{"compound": "CrCo2Pt", "space_group": "P4/mmm", "method": "r²SCAN", "sizes of spin moments (with spin-orbit coupling, Cr) [μB]": 3.04, "sizes of spin moments (with spin-orbit coupling, Co) [μB]": 1.65, "net spin moment (with spin-orbit coupling) [μB per formula unit]": 0.12}
{"compound": "CaAu2GeS4", "space_group": "I222", "system": "on the lattice of CaAg2GeS4", "method": "PET-OMat-S (machine-learned potential)", "lowest optical phonon at the zone centre (negative if imaginary) [cm⁻¹]": 21.04}
{"compound": "Sn2MgO3", "space_group": "Pmn2_1", "system": "-1% biaxial strain in the (001) plane", "method": "LAK", "onset of strong absorption (10 per μm) [eV]": 2.039, "reflectance at 589 nm [%]": 25.77, "refractive index at 589 nm": 2.927, "extinction coefficient at 589 nm": 0.593, "refractive index at 193 nm": 1.665, "extinction coefficient at 193 nm": 0.918}
{"compound": "Na4CdO3 (1 0 2) surface", "space_group": "I-4m2", "method": "r2SCAN+rVV10", "remark": "may be polar", "surface energy [J/m²]": 0.58}
{"compound": "SmOF", "space_group": "Pnma", "method": "r²SCAN", "electron density of states mass [m_e]": 2.1, "effective density of conduction states at 300 K [per cm³]": 7.8e+19, "distance to the next conduction band [eV]": 0.10, "hole mass [m_e]": 1.7, "hole density of states mass [m_e]": 2.7, "effective density of valence states at 300 K [per cm³]": 1.1e+20}
{"compound": "PdTe5", "space_group": "P2/m", "system": "(001) surface, ending in half a plane of Te over Te and Te", "method": "r2SCAN+rVV10", "work function [eV]": 4.58}
{"compound": "BiThTe", "space_group": "P4/nmm", "system": "spin-orbit: if heavy", "method": "the bands' velocities (r2SCAN, with PBEsol's spin-orbit correction)", "plasma energy in r2SCAN, with any correction for spin-orbit coupling [eV]": 3.78}
{"compound": "CaLaNi4Ge2", "space_group": "P-6m2", "system": "(11-20) surface, 4.1 Å film", "method": "r2SCAN+rVV10", "work function [eV]": 3.66}
{"compound": "Sc2ZrInN", "space_group": "P4/mmm", "method": "r²SCAN", "states at the Fermi level per eV per atom of its element (Sc 3d)": 0.68, "states at the Fermi level per eV per atom of its element (Zr 4d)": 0.91, "states at the Fermi level per eV per atom of its element (In 5s)": 0.001, "states at the Fermi level per eV per atom of its element (In 5p)": 0.025, "states at the Fermi level per eV per atom of its element (N 2p)": 0.043}
{"compound": "ordered Mg0.5Zn0.5Se", "space_group": "Pmn2_1", "system": "point defect V_Zn", "method": "r2SCAN+rVV10 with HSE06 band edges", "zero phonon line (electron capture at charge -1) [eV]": 1.41, "relaxation energy (electron capture at charge -1) [eV]": 0.51, "mean phonon energy (electron capture at charge -1) [meV]": 22, "lower bound on the Huang Rhys factor (electron capture at charge -1)": 23.1, "classical barrier to nonradiative capture (electron capture at charge -1) [eV]": 0.39, "emission peak if radiative (electron capture at charge -1) [eV]": 0.90}
{"compound": "chalcopyrite ZnSnP2", "space_group": "I-42d", "system": "point defect O_P, in the growth that favours it most", "method": "r2SCAN with HSE06 band edges", "remark": "further charges may be stable", "formation energy with Fermi level in mid gap [eV]": 2.03}
{"compound": "MgGaRhO4", "space_group": "Imma", "method": "r²SCAN", "static dielectric constant": 9.3}
{"compound": "ZrNiZn2", "space_group": "Pmmn", "method": "r²SCAN", "field gradient Vzz (Zr) [×10²¹ V/m²]": -5.04, "field gradient's asymmetry (Zr)": 0.68, "quadrupole coupling size (Zr) [MHz]": 21.5, "highest NQR line (Zr) [MHz]": 5.98, "field gradient Vzz (Ni) [×10²¹ V/m²]": -0.72, "field gradient's asymmetry (Ni)": 0.22}
{"compound": "RhPtGe2", "space_group": "Pmn2_1", "method": "revTPSS", "magnetic moment [μB per atom]": 0.00}
{"compound": "K2Mg2AsP", "space_group": "P4mm", "system": "point defect Li_Mg", "method": "r2SCAN+rVV10 with HSE06 band edges", "remark": "further charges may be stable", "transition level above valence band (0/-1) [eV]": 0.25, "transition level below conduction band (0/-1) [eV]": 2.02}
{"compound": "Ba2NiTe3O12", "space_group": "R-3m", "method": "r2SCAN+U", "energy above hull [meV/atom]": 52, "density [g/cm³]": 5.81, "formation energy with spin-orbit coupling [eV/atom]": -1.707}
{"compound": "olivine-type NaEuGeO4", "system": "at 300 K", "method": "r²SCAN", "lattice thermal conductivity within one 100 nm grain (a) [W/(m K)]": 2.1, "lattice thermal conductivity within one 100 nm grain (b) [W/(m K)]": 3.0, "lattice thermal conductivity within one 100 nm grain (c) [W/(m K)]": 2.5}
{"compound": "Na6MgSn2 (0 1 0) surface", "space_group": "C2/m", "system": "10.9 Å film", "method": "SOGGA", "density of states within about 0.2 eV of the Fermi level [states/eV per atom]": 0.204}
{"compound": "Zn2GeSiN4", "space_group": "P2_1", "system": "point defect P_Si, in equilibrium with the phases into which the crystal would decompose", "method": "r2SCAN with HSE06 band edges", "formation energy with Fermi level at valence band top (charge +1) [eV]": -2.17, "formation energy with Fermi level at valence band top (charge 0) [eV]": 1.95}
{"compound": "TiCrGe", "space_group": "P-62m", "method": "r²SCAN", "plasma frequency [eV]": 3.04, "rms Fermi velocity [×10⁵ m/s]": 3.52, "resistivity times mean free path [×10⁻¹⁶ Ω m²]": 20.3, "lowest plasma frequency [eV]": 1.29, "highest plasma frequency [eV]": 4.94, "resistivity times mean free path along best axis [×10⁻¹⁶ Ω m²]": 8.19}
{"compound": "Cs4Ho3ErSe8", "space_group": "R-3m", "method": "r2SCAN+rVV10 shifted to the HSE06 gap", "refractive index at long wavelengths": 2.29, "electronic permittivity": 5.24, "refractive index at 589 nm": 2.43, "birefringence at long wavelengths": 0.065, "birefringence at 589 nm": 0.092, "onset of direct absorption at 1 per μm [eV]": 3.31}
{"compound": "fergusonite-type EuTaO4", "system": "at 300 K", "method": "r²SCAN", "lattice thermal conductivity [W/(m K)]": 5.6, "isotopically pure lattice thermal conductivity [W/(m K)]": 5.6, "lattice thermal conductivity in 100 nm grains [W/(m K)]": 4.0, "lattice thermal diffusivity [mm²/s]": 2.2, "isochoric heat capacity [MJ/(m³ K)]": 2.52, "heat capacity weighted anharmonic linewidth percent of frequency": 2.2}
{"compound": "Cu2(OH)3Cl", "space_group": "Pnma", "system": "at 300 K", "method": "r²SCAN", "lattice thermal conductivity [W/(m K)]": 4.0, "isotopically pure lattice thermal conductivity [W/(m K)]": 4.0, "lattice thermal conductivity in 100 nm grains [W/(m K)]": 3.0, "lattice thermal diffusivity [mm²/s]": 1.6, "isochoric heat capacity [MJ/(m³ K)]": 2.49}
{"compound": "chalcopyrite CuGaS2 (1 0 1) surface", "method": "r2SCAN+rVV10", "surface energy [J/m²]": 0.75}